DFT (r2SCAN) run on tetragonal scandium manganese palladium carbide (Sc2MnPdC) (P4/mmm, #123) finished: Curie Weiss temperature = -616 K
DFT (r2SCAN) run on LiCrS2 (P-3m1) finished: Curie Weiss temperature = -42 K [experiment: Curie-Weiss temperature -276 K]
r2SCAN+U run on KCoP3O9 (P-6c2) finished: Curie Weiss temperature = -7.4 K
r2SCAN+U run on monoclinic NaCo(SO4)2 (C2/m, #12) finished: Curie Weiss temperature = -85 K